First-principles data

| formula | symmetry | experiment | theory | Cp(300 K) from r2SCAN [J/(mol K)] |
|---|---|---|---|---|
| trigonal Ti2BC | P-3m1, trigonal | - | r2SCAN, quasi-harmonic to first order, at constant pressure | 69.2 |
| orthorhombic BaK3SbTe | Pmmn, orthorhombic | - | r2SCAN+rVV10, quasi-harmonic to first order, at constant pressure, with the electrons' part, if any | 154.2 |
| α-boron trioxide (B2O3) | - | heat capacity = 62.93 J/(mol K) (α (hexagonal), single crystal) | r2SCAN, quasi-harmonic to first order, at constant pressure, with the electrons' part, if any | 62.5 |
| orthorhombic Al9Au | Cmcm, orthorhombic | - | r2SCAN, quasi-harmonic to first order, at constant pressure, with the electrons' part, if any | 235 |
| hexagonal NiTm2As2 | P63/mmc, hexagonal | - | r2SCAN, quasi-harmonic to first order, at constant pressure, with the electrons' part, if any | 121.0 |
| cubic HgCuSc2 | Fm-3m, cubic | - | r2SCAN, quasi-harmonic to first order, at constant pressure | 100.0 |
| tetragonal AlGe3Si6 | I-4m2, tetragonal | - | r2SCAN, quasi-harmonic to first order, at constant pressure | 213 |
| BeO | P42/mnm | BeO (alpha, P63mc): heat capacity = 25.56 J/(mol K) (298.15 K) | r2SCAN, quasi-harmonic to first order, at constant pressure | 26.2 |